* beryllium phosphide (I-42d), ion: Be, by: vacancy, directions: 1: a learned potential (on structures that it relaxed and DFT didn't) Em(V_Be) along the lowest-barrier path (MLIP) 0.62 eV